a thermal average over PBEsol's bands (fitted to HSE06's) predicts that gamma-CuI (F-43m) has an electron conductivity effective mass (HSE06) of 0.208 m_0.